Q: What does DFT (r2SCAN) give for Zr6AuZn5 (Immm)?
A: The second-order elastic constant C<sub>44</sub> is 61.5 GPa, the second-order elastic constant C<sub>55</sub> is 17.9 GPa and the second-order elastic constant C<sub>66</sub> is 60.4 GPa.

Q: What does DFT (r2SCAN) give for Y<sub>2</sub>B<sub>4</sub>C (Immm)?
A: The second-order elastic constant C<sub>44</sub> is 78.9 GPa, the second-order elastic constant C<sub>55</sub> is 149 GPa and the second-order elastic constant C<sub>66</sub> is 155 GPa.

Q: What does DFT (r2SCAN) give for ordered Ba<sub>0.5</sub>Sr<sub>0.5</sub>Pd<sub>2</sub> (F-43m)?
A: The second-order elastic constant C<sub>11</sub> is 114 GPa, the second-order elastic constant C<sub>12</sub> is 70.9 GPa and the second-order elastic constant C<sub>44</sub> is 37.5 GPa.

Task: estimate the DFT (r2SCAN) result for BaSiN<sub>2</sub> (Cmce).
Answer: second-order elastic constant C<sub>11</sub> 295 GPa, second-order elastic constant C<sub>12</sub> 49.9 GPa, second-order elastic constant C<sub>13</sub> 41.3 GPa, second-order elastic constant C<sub>22</sub> 133 GPa, second-order elastic constant C<sub>23</sub> 68.8 GPa and second-order elastic constant C<sub>33</sub> 212 GPa